* C12H6Li2O4 (P21/c): r2SCAN+rVV10 and r2SCAN dimensionless Fröhlich coupling strength for electrons 2.48, polaron binding energy E_pol (electron) 176 meV, Fröhlich α (holes) 2.93, E_bind of the hole polaron 213 meV
* Zr2ZnGa (P4/mmm): r2SCAN average volume per atom 18.5 Å3/atom
* ScSeS (P-1), (110) surface, 11.5-Å-thick slab: LDA (remark: doubtful: it includes the strain energy of another functional's geometry) surface formation energy 0.90 J/m2
* ZrTiPdIn (P4mm): r2SCAN average volume per atom 18.7 Å3/atom
* La2GaSbO7 (Imma), evaluated at temperature T = 600 K: r2SCAN median free path ℓ of the phonons that carry heat 7.2 nm, median heat-carrier speed 3.0 km s⁻¹, median τ of heat-carrying phonons 2.0 ps
* 1T-HfS2 (P-3m1), Hf 4f7/2 core level: HSE06 BE relative to the VBM 15.15 eV
* Cu2VO3(PO4) (Cm): HSE06 electronic contribution to the dielectric constant 3.69, optical index n 1.92, birefringence 0.203, sub-bandgap reflectance 0.099, clamped-ion polarisability 14.9 Å³ per formula unit
* ZnSnP14 (Pnma), Si on P's site, site 8d at 0.02 0.58 0.85: HSE06 donor level (0/1+) above Ev 0.33 eV, donor ionization energy (0/1+) 1.55 eV, acceptor ionization energy (1-/0) 0.57 eV, acceptor level (1-/0) below Ec 1.31 eV
* CaPtAs (I41md): r2SCAN average volume per atom 21.3 Å3/atom
* KCo2As2 (I4/mmm): r2SCAN lowest optical-branch frequency at the BZ center (negative for an imaginary mode) 113.3 cm⁻¹, ab-plane electron-phonon resistivity at 300 K 16.61 μΩ·cm, 300 K lattice-scattering resistivity along c 116.0 μΩ·cm, e-ph coupling constant 0.211, electronic mean free path at T = 300 K 10.75 nm
* RhPd2Sn4 (R-3m): r2SCAN ωp 6.21 eV, Fermi-surface rms average of vF 9.61 ×10⁵ m/s, ρλ 12.4 ×10⁻¹⁶ Ω m², smallest intraband plasma frequency 4.40 eV, largest intraband plasma frequency 6.94 eV, ρλ product along the best axis 10.0 ×10⁻¹⁶ Ω m²
* MgOsO4 (Cmmm): r2SCAN shifted to the HSE06 gap calculated onset energy in excess of the band gap Eg 0.00 eV, photon energy at which the direct absorption coefficient reaches 10 μm⁻¹ 1.82 eV, direct contribution to the absorption coefficient at 589 nm 9.8 per μm, ideal solar cell efficiency η (thickness L = 0.5 μm, direct absorption) 28.1 %
* PbCuF6 (P-1): r2SCAN+U average volume per atom 13.7 Å3/atom
* TaNb3V4Al4 (Pmm2): SevenNet-0 (machine-learned potential) (remark: doubtful: it relaxed to a cell whose proportions differ from the given one's by over 8%) compression modulus 142 GPa
* Mg3Pt4Ga (I4/mmm): r2SCAN volume-normalized absorption cross section of a small nanosphere in water (400–700 nm) 18 μm²/μm³, volume-normalized absorption cross section of a small nanosphere in water (700–1350 nm) 5.5 μm²/μm³
* NbV2S (Cmcm), (010) surface: r2SCAN surface formation energy 1.90 J/m2
* NpBe13 (Fm-3c), (100) surface, outermost layer Np, subsurface 2 Be: r2SCAN workfunction 2.36 eV
* B2 RhIn, substitutional manganese on the indium site (MnIn), 1/16 substitution: N12 N(E) within ~0.4 eV of EF 0.480 states/eV per atom, spin polarisation of the electronic states near the Fermi level -1.06 %, total spin magnetic moment of the cell 4.61 μ_B, largest atomic spin magnetic moment 3.758 μ_B
* Co4GaAl3 (Pmmm): r2SCAN lightness in the CIE L*a*b* color space 76, CIELAB red-green coordinate a* -1, b* 10, colour coordinate C* (CIELAB) 10
* Ta4In (C2/m), (100) surface, 13.5-Å-thick slab: PBEsol surface formation energy 3.45 J/m2
* CaGa2 (P63/mmc), electrons: r2SCAN + spin-orbit coupling (remark: The undoped crystal's own electrons and holes change the coefficient by 10 μV/K or more up to 10²¹ per cm³ at 300 K, up to 10²¹ at 600 K and up to 10²¹ at 900 K, and the second set's often at heavier doping and lower temperature too. Those values hang on the overlap, and on giving electrons and holes the same relaxation time. r2SCAN can close a real gap. HSE06 gives these bands no gap) Seebeck coefficient at 300 K and a carrier concentration of 1e+18 cm⁻³ -12 μV/K, Seebeck coefficient at 300 K and a carrier concentration of 1e+19 cm⁻³ -13 μV/K, Seebeck coefficient at 300 K and a carrier concentration of 1e+20 cm⁻³ -14 μV/K, Seebeck coefficient at 300 K and a carrier concentration of 1e+21 cm⁻³ -23 μV/K
* trigonal La2O3(0001)/orthorhombic ScAlN2(010) [wurtzite (10-10)]: r2SCAN+rVV10 with HSE06 band edges valence-band offset (La2O3 minus ScAlN2) -1.63 eV, conduction-band offset (La2O3 minus ScAlN2) -0.56 eV
* YbCoC2 (Amm2): r2SCAN net magnetization 0.23 Bohr magnetons per atom
* C5H6N3NaO7 (P21/m): r2SCAN+rVV10 B/G 2.57, speed of sound (longitudinal) 4.24 km s⁻¹, shear sound velocity 2.15 km s⁻¹, Debye sound velocity vD 2.41 km s⁻¹, ΘD 338 K, minimum lattice thermal conductivity 1.1 W/(m·K)
* post-perovskite MgGeO3 (Cmcm), Au substituting for Ge, 1 in 6: HSE06 substitution energy 6.96 eV
* CaMn2Cm2Ti2O12 (P1): r2SCAN+U calculated bandgap 1.68 eV
* Y6AgIn3 (P21/m): r2SCAN mean Bader atomic volume of yttrium 20.1 Å3, mean Bader atomic volume of silver 36.9 Å3, mean Bader atomic volume of indium 38.6 Å3
* Hf2Mn4AuGa2C3 (Cmcm): r2SCAN ΔHf -0.41 eV/atom
* PdP3 (Im-3): PBEsol net magnetization 0.00 Bohr magnetons per atom
* GdPuMn2As2O2 (P4mm): r2SCAN m(Gd) 6.83 μ_B, m(Pu) -4.35 μ_B
* C14H12CdO8S (P2/c): r2SCAN+rVV10 shifted to the HSE06 gap photon energy at which the direct absorption coefficient reaches 1 μm⁻¹ 4.40 eV, calculated onset energy in excess of the band gap Eg 0.00 eV, photon energy at which the direct absorption coefficient reaches 10 μm⁻¹ 4.43 eV, direct contribution to the absorption coefficient at 589 nm 0.00 per μm, ideal solar cell efficiency η (thickness L = 0.5 μm, direct absorption) 0.0 %
* C28H24N2S2 (P-1): r2SCAN+rVV10 average Bader charge of C 0.01 e, average Bader charge of H 0.06 e, average Bader charge of N -0.83 e, average Bader charge of S 0.07 e